Computed values

At the r2SCAN+rVV10 level, amorphous Si21Se79 (remark: a learned potential made the glass) shows a phonon entropy at 300 K of 4.63 k_B per atom and a zero point energy EZP of 34.2 meV atom⁻¹.

At the r2SCAN+rVV10 level, amorphous Sn0.6Zn0.4O1.6 (remark: a learned potential made the glass) shows a phonon entropy at 300 K of 2.51 k_B per atom and a zero point energy EZP of 65.0 meV atom⁻¹.

According to DFT (r2SCAN), amorphous Fe17Ir25W58 (remark: a learned potential made the glass; some cells are partly ordered) has a phonon entropy at 300 K of 4.49 k_B per atom and a zero point energy EZP of 26.9 meV atom⁻¹.

At the r2SCAN+rVV10 level, amorphous Ge32Se28Te40 (remark: a learned potential made the glass) shows a phonon entropy at 300 K of 5.32 k_B per atom and a zero point energy EZP of 23.6 meV atom⁻¹.

According to r2SCAN+rVV10, amorphous As22Sb22Se24Te32 (remark: a learned potential made the glass) has a phonon entropy at 300 K of 5.58 k_B per atom and a zero point energy EZP of 20.9 meV atom⁻¹.

According to r2SCAN+rVV10, amorphous SiBBaOxNy (Si:B:Ba = 66:27:7, O:N = 81:19) (remark: a learned potential made the glass) has a phonon entropy at 300 K of 1.67 k_B per atom and a zero point energy EZP of 109 meV atom⁻¹.

At the r2SCAN+rVV10 level, amorphous Ba10Te90 oxide (remark: a learned potential made the glass) shows a phonon entropy at 300 K of 3.04 k_B per atom and a zero point energy EZP of 59.3 meV atom⁻¹.

According to r2SCAN+rVV10, amorphous Ge22Sb43Te35 (remark: a learned potential made the glass) has a phonon entropy at 300 K of 5.65 k_B per atom and a zero point energy EZP of 19.7 meV atom⁻¹.

According to r2SCAN+rVV10, amorphous Hf75Si25 oxynitride with 50% N (remark: a learned potential made the glass) has a phonon entropy at 300 K of 2.26 k_B per atom and a zero point energy EZP of 77.6 meV atom⁻¹.

At the DFT (r2SCAN) level, amorphous W0.4Ni0.3P0.2B0.1 (remark: a learned potential made the glass) shows a phonon entropy at 300 K of 3.51 k_B per atom and a zero point energy EZP of 42.8 meV atom⁻¹.

At the r2SCAN+rVV10 level, amorphous Sn0.71Ga0.29O1.855 (remark: a learned potential made the glass) shows a phonon entropy at 300 K of 2.33 k_B per atom and a zero point energy EZP of 69.6 meV atom⁻¹.

According to r2SCAN+rVV10, amorphous Zr0.87Hf0.13O2 (remark: a learned potential made the glass) has a phonon entropy at 300 K of 2.29 k_B per atom and a zero point energy EZP of 67.9 meV atom⁻¹.

According to r2SCAN+rVV10, amorphous Ti0.86La0.14O1.93 (remark: a learned potential made the glass) has a phonon entropy at 300 K of 2.16 k_B per atom and a zero point energy EZP of 72.1 meV atom⁻¹.

According to r2SCAN+rVV10, amorphous Al0.65Na0.35O1.15 (remark: a learned potential made the glass) has a phonon entropy at 300 K of 2.06 k_B per atom and a zero point energy EZP of 80.6 meV atom⁻¹.

According to r2SCAN+rVV10, amorphous SiOxNy (O:N = 41:59) (remark: a learned potential made the glass) has a phonon entropy at 300 K of 1.34 k_B per atom and a zero point energy EZP of 109 meV atom⁻¹.

According to r2SCAN+rVV10, amorphous Zr0.36Hf0.26Nb0.23Al0.15O2.04 (remark: a learned potential made the glass) has a phonon entropy at 300 K of 2.20 k_B per atom and a zero point energy EZP of 72.3 meV atom⁻¹.

At the r2SCAN+rVV10 level, amorphous AlCaSiOxNy (Al:Ca:Si = 65:19:16, O:N = 62:38) (remark: a learned potential made the glass) shows a phonon entropy at 300 K of 1.67 k_B per atom and a zero point energy EZP of 89.8 meV atom⁻¹.

At the r2SCAN+rVV10 level, amorphous Si-N (20 at.% N, balance Si, density 2.373 g/cm³) (remark: a learned potential made the glass) shows a phonon entropy at 300 K of 2.09 k_B per atom and a zero point energy EZP of 73.3 meV atom⁻¹.

According to r2SCAN+rVV10, amorphous Si–C–N–H (36 at.% Si, 20 at.% C, 28 at.% N and 16 at.% H, density 2.019 g/cm³) (remark: a learned potential made the glass) has a phonon entropy at 300 K of 1.189 k_B per atom and a zero point energy EZP of 135 meV atom⁻¹.

According to r2SCAN+rVV10, amorphous As5Se51S44 (remark: a learned potential made the glass) has a phonon entropy at 300 K of 4.75 k_B per atom and a zero point energy EZP of 32.4 meV atom⁻¹.

According to r2SCAN+rVV10, amorphous As29Se53Te18 (remark: a learned potential made the glass) has a phonon entropy at 300 K of 5.33 k_B per atom and a zero point energy EZP of 23.8 meV atom⁻¹.

At the r2SCAN+rVV10 level, amorphous SiCaBOxNy (Si:Ca:B = 70:24:6, O:N = 32:68) (remark: a learned potential made the glass) shows a phonon entropy at 300 K of 1.58 k_B per atom and a zero point energy EZP of 101 meV atom⁻¹.

At the DFT (r2SCAN) level, amorphous Al24W76 (remark: a learned potential made the glass; some cells are partly ordered) shows a phonon entropy at 300 K of 4.10 k_B per atom and a zero point energy EZP of 32.6 meV atom⁻¹.

According to r2SCAN+rVV10, amorphous Ge31S5Sb30Se34 (remark: a learned potential made the glass) has a phonon entropy at 300 K of 5.00 k_B per atom and a zero point energy EZP of 25.2 meV atom⁻¹.